First-principles data

formula, symmetry, theory, result
SrPtGa, P63/mmc, MS2, volume of the unit cell (6 atoms) 143.2 Å³
orthorhombic Al1 Ga3 In2 Zn2, "Immm, no. 71", HSE06, unit cell volume 310.4 Å³; number of atoms in the cell 16
monoclinic As1 Mn2 O7 P1, "Cm, no. 8", r²SCAN+U, cell volume (22 atoms) 265.8 Å³
monoclinic Hg2 Pb1 S2 Sn1, "Pm, no. 6", PBEsol, volume of the conventional unit cell 154.9 Å³; number of formula units Z 1
orthorhombic K1 O6 Sc1 Zr2, "Amm2, no. 38", r2SCAN, cell volume (Z = 2) 282.4 Å³
tetragonal Ag1 Al3 Ir1 Ni1, "P4mm, no. 99", PET-OMat-S (machine-learned potential), unit-cell volume (6 atoms) 84.73 Å³
Mg5Ag2, Ibam, r2SCAN, conventional cell volume 567.0 Å³; number of formula units Z 4
monoclinic Ba1 N3 W1, "P21/c, no. 14", r2SCAN, cell volume V (20 atoms) 336.0 Å³
tetragonal Ga2 Mg1 Te4, "P-42m, no. 111", PBEsol, volume of the conventional unit cell 220.0 Å³; number of formula units Z 1
triclinic O19 Ti10, "P-1, no. 2", r2SCAN, volume of the conventional unit cell (58 atoms) 604.9 Å³
Hf2ZrTi3Al6, C2/m, r2SCAN, unit cell volume (24 atoms) 419.2 Å³
B19 MoPt, -, LDA, volume of the conventional unit cell (4 atoms) 58.36 Å³